Computed values

Q: What does HSE06+SOC give for valence-band holes in Ba$_{5}$P$_{2}$O$_{2}$ [Ima2]?
A: The S (900 K, doping 1e+18 cm⁻³) is 748 μV/K, the S (900 K, doping 1e+19 cm⁻³) is 549 μV/K, the S (900 K, doping 1e+20 cm⁻³) is 352 μV/K and the S (900 K, doping 1e+21 cm⁻³) is 160 μV/K.

Q: What does HSE06+SOC give for holes in CuNbN2 [R-3m]?
A: The S (900 K, doping 1e+18 cm⁻³) is 643 μV/K, the S (900 K, doping 1e+19 cm⁻³) is 460 μV/K, the S (900 K, doping 1e+20 cm⁻³) is 292 μV/K and the S (900 K, doping 1e+21 cm⁻³) is 182 μV/K.

Task: estimate the HSE06+SOC result for electrons in the conduction band of ordered Hf$_{0.875}$Zr$_{0.125}$O$_{2}$ [P1].
Answer: S (900 K, doping 1e+18 cm⁻³) -793 μV/K, S (900 K, doping 1e+19 cm⁻³) -595 μV/K, S (900 K, doping 1e+20 cm⁻³) -396 μV/K and S (900 K, doping 1e+21 cm⁻³) -201 μV/K

Task: estimate the r2SCAN+SOC result for electrons in the conduction band of K2NiF4-type Ba$_{2}$SnO$_{4}$.
Answer: S (900 K, doping 1e+18 cm⁻³) -523 μV/K, S (900 K, doping 1e+19 cm⁻³) -327 μV/K and S (900 K, doping 1e+20 cm⁻³) -150 μV/K

Task: estimate the HSE06+SOC result for electrons in the conduction band of K$_{2}$Mg(CO$_{3}$)$_{2}$ [R-3m].
Answer: S (900 K, doping 1e+18 cm⁻³) -644 μV/K, S (900 K, doping 1e+19 cm⁻³) -446 μV/K, S (900 K, doping 1e+20 cm⁻³) -253 μV/K and S (900 K, doping 1e+21 cm⁻³) -93 μV/K

Q: What does r2SCAN+SOC give for electrons in the conduction band of ordered Cd$_{0.5}$Zn$_{0.5}$Te [I-42d]?
A: The S (900 K, doping 1e+18 cm⁻³) is -354 μV/K, the S (900 K, doping 1e+19 cm⁻³) is -174 μV/K and the S (900 K, doping 1e+20 cm⁻³) is -77 μV/K.

Q: What does r2SCAN+SOC give for electrons in the conduction band of S [P3$_{2}$21]?
A: The S (900 K, doping 1e+18 cm⁻³) is -712 μV/K, the S (900 K, doping 1e+19 cm⁻³) is -514 μV/K, the S (900 K, doping 1e+20 cm⁻³) is -317 μV/K and the S (900 K, doping 1e+21 cm⁻³) is -134 μV/K.

Task: estimate the r2SCAN+SOC result for holes in Ga5O7(OH) [P63mc].
Answer: S (900 K, doping 1e+18 cm⁻³) 849 μV/K, S (900 K, doping 1e+19 cm⁻³) 651 μV/K, S (900 K, doping 1e+20 cm⁻³) 453 μV/K and S (900 K, doping 1e+21 cm⁻³) 256 μV/K

Q: What does HSE06+SOC give for electrons in Ba3Mg2Cu2Sb4 [P-3m1]?
A: The S (900 K, doping 1e+19 cm⁻³) is -403 μV/K, the S (900 K, doping 1e+20 cm⁻³) is -328 μV/K and the S (900 K, doping 1e+21 cm⁻³) is -145 μV/K.

Task: estimate the r2SCAN+SOC result for valence-band holes in Ba$_{3}$P$_{2}$S$_{8}$ [P-3m1].
Answer: S (900 K, doping 1e+18 cm⁻³) 689 μV/K, S (900 K, doping 1e+19 cm⁻³) 491 μV/K, S (900 K, doping 1e+20 cm⁻³) 299 μV/K and S (900 K, doping 1e+21 cm⁻³) 151 μV/K

Q: What does HSE06+SOC give for electrons in the conduction band of ordered GaSe$_{0.75}$S$_{0.25}$ [P6$_{3}$mc]?
A: The S (900 K, doping 1e+18 cm⁻³) is -668 μV/K, the S (900 K, doping 1e+19 cm⁻³) is -470 μV/K, the S (900 K, doping 1e+20 cm⁻³) is -277 μV/K and the S (900 K, doping 1e+21 cm⁻³) is -116 μV/K.

Q: What does HSE06+SOC give for holes in ThPtSn [F-43m]?
A: The S (900 K, doping 1e+18 cm⁻³) is 383 μV/K, the S (900 K, doping 1e+19 cm⁻³) is 511 μV/K, the S (900 K, doping 1e+20 cm⁻³) is 323 μV/K and the S (900 K, doping 1e+21 cm⁻³) is 142 μV/K.

Task: estimate the HSE06+SOC result for electrons in the conduction band of ordered Ga$_{1.5}$Al$_{0.5}$O$_{3}$ [R-3].
Answer: S (900 K, doping 1e+18 cm⁻³) -481 μV/K, S (900 K, doping 1e+19 cm⁻³) -286 μV/K and S (900 K, doping 1e+20 cm⁻³) -116 μV/K

Task: estimate the r2SCAN+SOC result for electrons in Ag3SbS3 [P21/c].
Answer: S (900 K, doping 1e+18 cm⁻³) -718 μV/K, S (900 K, doping 1e+19 cm⁻³) -520 μV/K, S (900 K, doping 1e+20 cm⁻³) -324 μV/K and S (900 K, doping 1e+21 cm⁻³) -137 μV/K

Task: estimate the HSE06+SOC result for valence-band holes in Ca$_{4}$MgSe$_{5}$ [R-3m].
Answer: S (900 K, doping 1e+18 cm⁻³) 625 μV/K, S (900 K, doping 1e+19 cm⁻³) 428 μV/K, S (900 K, doping 1e+20 cm⁻³) 237 μV/K and S (900 K, doping 1e+21 cm⁻³) 98 μV/K

Q: What does HSE06+SOC give for valence-band holes in Ba$_{2}$ZnHfS$_{5}$ [Cmc2$_{1}$]?
A: The S (900 K, doping 1e+18 cm⁻³) is 729 μV/K, the S (900 K, doping 1e+19 cm⁻³) is 531 μV/K, the S (900 K, doping 1e+20 cm⁻³) is 336 μV/K and the S (900 K, doping 1e+21 cm⁻³) is 159 μV/K.

Q: What does r2SCAN+SOC give for electrons in Na2UF8 [I4/mmm] (remark: The electrons are so heavy that they may hop rather than move in bands, which the calculation assumes)?
A: The S (900 K, doping 1e+18 cm⁻³) is -886 μV/K, the S (900 K, doping 1e+19 cm⁻³) is -688 μV/K, the S (900 K, doping 1e+20 cm⁻³) is -489 μV/K and the S (900 K, doping 1e+21 cm⁻³) is -288 μV/K.

Task: estimate the HSE06+SOC result for valence-band holes in ScRhF$_{6}$ [R-3] (remark: The holes are so heavy that they may hop rather than move in bands, which the calculation assumes).
Answer: S (900 K, doping 1e+18 cm⁻³) 902 μV/K, S (900 K, doping 1e+19 cm⁻³) 703 μV/K, S (900 K, doping 1e+20 cm⁻³) 505 μV/K and S (900 K, doping 1e+21 cm⁻³) 306 μV/K

Q: What does r2SCAN+SOC give for electrons in Mg3Hg2Se5 [I-4m2]?
A: The S (900 K, doping 1e+18 cm⁻³) is -407 μV/K, the S (900 K, doping 1e+19 cm⁻³) is -224 μV/K and the S (900 K, doping 1e+20 cm⁻³) is -82 μV/K.

Task: estimate the HSE06+SOC result for electrons in the conduction band of Ag$_{2}$CdSnTe$_{3}$S [Cm].
Answer: S (900 K, doping 1e+18 cm⁻³) -311 μV/K, S (900 K, doping 1e+19 cm⁻³) -227 μV/K and S (900 K, doping 1e+20 cm⁻³) -128 μV/K

Task: estimate the HSE06+SOC result for valence-band holes in YF$_{3}$ [P6$_{3}$/m].
Answer: S (900 K, doping 1e+18 cm⁻³) 881 μV/K, S (900 K, doping 1e+19 cm⁻³) 683 μV/K, S (900 K, doping 1e+20 cm⁻³) 485 μV/K and S (900 K, doping 1e+21 cm⁻³) 291 μV/K

Q: What does r2SCAN+SOC give for valence-band holes in AgAsO$_{3}$ [R-3] (remark: The undoped crystal's own electrons and holes change the coefficient by 10 μV/K or more up to 10¹⁹ per cm³ at 900 K, and the second set's often at heavier doping and lower temperature too. Those values hang on the gap, and on giving electrons and holes the same relaxation time. r2SCAN usually makes a gap too narrow. HSE06 gives these bands a gap of 2.17 eV)?
A: The S (900 K, doping 1e+18 cm⁻³) is 77 μV/K, the S (900 K, doping 1e+19 cm⁻³) is 617 μV/K, the S (900 K, doping 1e+20 cm⁻³) is 438 μV/K and the S (900 K, doping 1e+21 cm⁻³) is 240 μV/K.

Q: What does r2SCAN+SOC give for valence-band holes in K$_{4}$SrU$_{3}$O$_{12}$ [Im-3m]?
A: The S (900 K, doping 1e+18 cm⁻³) is 734 μV/K, the S (900 K, doping 1e+19 cm⁻³) is 536 μV/K, the S (900 K, doping 1e+20 cm⁻³) is 338 μV/K and the S (900 K, doping 1e+21 cm⁻³) is 147 μV/K.

Q: What does r2SCAN+SOC give for electrons in the conduction band of ordered Mg$_{0.5}$Zn$_{0.5}$Se [R3m]?
A: The S (900 K, doping 1e+18 cm⁻³) is -409 μV/K, the S (900 K, doping 1e+19 cm⁻³) is -219 μV/K and the S (900 K, doping 1e+20 cm⁻³) is -78 μV/K.